NaNCO in Cmcm by rVV10 => lowest optical phonon at the zone centre (negative if imaginary) 90.06 cm⁻¹
CaB2O(OH)6·2H2O in P-1, (100) surface, ending in half a plane of H over O, H, half a plane of H and H by r²SCAN+rVV10 => outer atoms move out from slab middle (H) -0.27 Å
Pt4PdNi5 in P4/mmm by PBEsol => elastic constant C44 136.3 GPa, Poisson's ratio (Hill average) 0.315, longitudinal speed of sound in a polycrystal 4.975 km/s, transverse speed of sound in a polycrystal 2.584 km/s, elastic Debye temperature 368.1 K
Nb4Mo in I4/m, +1% biaxial strain in the (001) plane by PET-OMAD-S (machine-learned potential) => lowest optical phonon at the zone centre (negative if imaginary) 136.1 cm⁻¹